## zincblende MgS
BEEF-vdW results
volume of the unit cell: 186.1 Å³
number of atoms in the cell: 8
volume per atom: 23.26 Å³

## LaInTe2 (R-3m)
r2SCAN+rVV10 results
cell volume V (hexagonal axes, 12 atoms): 438.0 Å³

## Li3SmBi2S6 (#12)
r²SCAN results
conventional cell volume (Z = 2): 517.2 Å³

## ordered CdS0.8Se0.2 (#160)
PBEsol+D3(BJ) results
cell volume V (hexagonal axes, 30 atoms): 751.2 Å³
volume per atom: 25.04 Å³

## Pt6InAl (P4/mmm)
r2SCAN+rVV10 results
unit cell volume: 122.2 Å³
number of formula units Z: 1

## NbSiC2 (#115)
PBEsol results
unit cell volume: 96.95 Å³
number of atoms in the cell: 8
volume per atom: 12.12 Å³

## Si3C2Ge (#20)
PET-OMAD-S (machine-learned potential) results
volume of the unit cell: 317.6 Å³
number of formula units Z: 4

## Y2NiZnO6 (#148)
CHGNet 0.3.0 (machine-learned potential) results
cell volume V (hexagonal axes, Z = 3): 332.7 Å³